Calculated properties

HSE06 with spin–orbit coupling run on Ge2Se3S (Cm, No. 8), n-type carriers finished: Seebeck coefficient (1e+18 cm⁻³ doping, 300 K) = -406 μV/K, Seebeck coefficient (1e+19 cm⁻³ doping, 300 K) = -215 μV/K, Seebeck coefficient (1e+20 cm⁻³ doping, 300 K) = -70 μV/K
r²SCAN with spin–orbit coupling run on platinum bismuth sulfide Pt3Bi2S2 (I2_13, No. 199), holes in the valence band (remark: The undoped crystal's own electrons and holes change the coefficient by 10 μV/K or more up to 10²¹ per cm³ at 300 K, up to 10²¹ at 600 K and up to 10²¹ at 900 K, and the second set's often at heavier doping and lower temperature too. Those values, of which some even have their sign reversed, hang on the overlap, and on giving electrons and holes the same relaxation time. r2SCAN can close a real gap) finished: Seebeck coefficient (1e+18 cm⁻³ doping, 300 K) = -11 μV/K, Seebeck coefficient (1e+19 cm⁻³ doping, 300 K) = -11 μV/K, Seebeck coefficient (1e+20 cm⁻³ doping, 300 K) = -11 μV/K, Seebeck coefficient (1e+21 cm⁻³ doping, 300 K) = -5 μV/K